Compound, Symmetry, System, Method, Remark, Result
Li2Ta4O11 (lithium tantalum oxide), "R-3c, No. 167", -, r2SCAN+rVV10, -, bulk modulus 172 GPa
GaPOS3, P1, -, DFT-LDA, -, mean electronic relative permittivity 4.863; long-wavelength refractive index (mean over directions) 2.205
Hf3Zr3MnSn2 intermetallic, "P-62m, No. 189", -, r2SCAN meta-GGA, -, mean Bader basin volume (Hf) 19.3 Å³; mean Bader basin volume (Zr) 17.6 Å³; mean Bader basin volume (Mn) 22.0 Å³; mean Bader basin volume (Sn) 29.9 Å³
SrAcGa3, Cmcm, -, r2SCAN meta-GGA, -, states at Fermi level with spin-orbit coupling 0.55 per eV per atom
YbC2, I4/mmm, -, r2SCAN meta-GGA, -, calculated band gap with spin-orbit coupling 0.00 eV
K3Ag3As2 (potassium silver arsenide), "R-3m, No. 166", -, PBEsol+D3(BJ), doubtful: it includes the strain energy of another functional's geometry, energy of formation -0.3 eV/atom
In2IrO6, Pnnm, -, r2SCAN meta-GGA, -, electron density of states mass 4.3 m_e; effective density of conduction states at 300 K 2.3e+20 per cm³; distance to the next conduction band of its spin 0.00 eV; hole mass 7.6 m_e; hole density of states mass 5.7 m_e; effective density of valence states at 300 K 3.4e+20 per cm³
LaScIn intermetallic, "P4/nmm, No. 129", -, r2SCAN meta-GGA, -, volume 30 Å³/atom
PdFrPo, "C2/m, No. 12", -, r2SCAN+rVV10, -, volume 37 Å³/atom
PtCrSnO6 (platinum chromium tin oxide), "P4_2nm, No. 102", -, r2SCAN meta-GGA, -, mean phonon frequency 404 cm-1; Debye temperature of the mean phonon frequency 774 K; widest phonon gap 46 cm-1; zero point energy 75.1 meV/atom; isochoric specific heat at 298 K 0.350 J/(g K)
AlTa4C3 MAX phase, -, -, RPBE, -, energy of formation -0.6 eV/atom
N2H9InP2O8, "Fdd2, No. 43", electrons in the conduction band, HSE06 + spin-orbit coupling, -, highest power factor over relaxation time (300 K) 2.8 ×10¹⁰ W/(m K² s); highest power factor over relaxation time (600 K) 7.8 ×10¹⁰ W/(m K² s); highest power factor over relaxation time (900 K) 14 ×10¹⁰ W/(m K² s)
ZrNbSe4 (zirconium niobium selenide), "C2/m, No. 12", -, r2SCAN+rVV10, -, states at the Fermi level 0.40 per eV per atom
Ca2Au3Al4Si2 (calcium gold aluminum silicide), "Cmmm, No. 65", -, r2SCAN meta-GGA, -, resistivity times mean free path along worst axis 29.1 ×10⁻¹⁶ Ω m²
spinel magnesium orthogermanate, -, "missing oxygen atom, in the growth that favours it most", r2SCAN with HSE06 band edges, further charges may be stable, formation energy with Fermi level in mid gap 1.85 eV
Ba3Si2 (barium silicide), "P4_32_12, No. 96", -, r2SCAN meta-GGA, -, bulk modulus 32 GPa
InGeSbTe3, P3m1, -, GGA-PBEsol, -, lowest optical phonon at the zone centre (negative if imaginary) 49.59 cm⁻¹
In3AlO6 (indium aluminum oxide), "R-3, No. 148", hydrogen at an interstitial site, HSE06 hybrid DFT, -, transition level above valence band (+1/0) 3.31 eV; transition level below conduction band (+1/0) 0.03 eV
BiSbGeO5, "Cm, No. 8", -, GGA-PBEsol, -, volume 14 Å³/atom
CaSr2SbN, "P4/mmm, No. 123", -, r2SCAN+rVV10, -, bulk over shear modulus 1.20; longitudinal sound speed 5.09 km/s; transverse sound speed 3.20 km/s; mean sound speed 3.52 km/s; Debye temperature 354 K; minimum lattice thermal conductivity 0.73 W/(m K)
Ga3Hg3Te2SeI3, "P31m, No. 157", -, HSE06+D3, -, lowest optical phonon at the zone centre (negative if imaginary) 31.74 cm⁻¹
B2 AlIr, -, -, r2SCAN meta-GGA, -, absorption of a small sphere in water (400 to 700 nm) 16 μm²/μm³; absorption of a small sphere in water (700 to 1350 nm) 6.3 μm²/μm³
beta-germanium nitride, "P6_3/m, No. 176", -, the RPA on two polymorphs, -, correction by the RPA to the energy above the start 0.0 meV per atom; energy above the start by the RPA 0.0 meV per atom
"glassy Bi2O3-Nb2O5-TiO2 (32.7 mol% Nb2O5 and 13.1 mol% TiO2, balance Bi2O3)", -, -, r2SCAN+rVV10, a learned potential made the glass, mean Born charge (Bi) 4.35 e; mean Born charge (Nb) 5.85 e; mean Born charge (O) -2.60 e; mean Born charge (Ti) 4.90 e